Q: What does DFT-r2SCAN give for Mo3Ni3Ge2P (P-62m)?
A: The total magnetic moment per formula unit is 0.00 μB.

Task: estimate the r2SCAN+rVV10 result for Sr2AgO3 (Cmcm, #63).
Answer: total magnetic moment per formula unit 0.00 μB

Task: estimate the DFT-r2SCAN result for Mg2Ru3PdSn2 (P-4m2, #115).
Answer: total magnetic moment per formula unit 0.00 μB

Q: What does PBE+U give for Fe2VAs3O12 (Cmm2, #35) (remark: another spin order may be lower)?
A: The total magnetic moment per formula unit is 2.00 μB.

Task: estimate the DFT-r2SCAN result for Ti2PdAu2 (Cmcm).
Answer: total magnetic moment per formula unit 0.00 μB

Q: What does DFT-r2SCAN give for CoRu (Pmma)?
A: The total magnetic moment per formula unit is 0.00 μB.

Task: estimate the DFT-r2SCAN result for SiC4H12 (I-43m).
Answer: total magnetic moment per formula unit 0.00 μB

Q: What does r2SCAN+rVV10 give for EuUBr6 (C2/c, #15)?
A: The total magnetic moment per formula unit is 2.28 μB.

Task: estimate the BLYP result for Ba2RuCoO6 (Fm-3m) (remark: another spin order may be lower).
Answer: total magnetic moment per formula unit 5.75 μB

Q: What does r2SCAN+rVV10 give for CaSeO3 (calcium selenite) (P2_1/m, #11)?
A: The total magnetic moment per formula unit is 0.00 μB.

Task: estimate the DFT-HSE06 result for Fe4Ge (I4/m, #87).
Answer: total magnetic moment per formula unit 10.85 μB

Task: estimate the DFT-r2SCAN result for Th2Fe2In (P-6m2).
Answer: total magnetic moment per formula unit 0.00 μB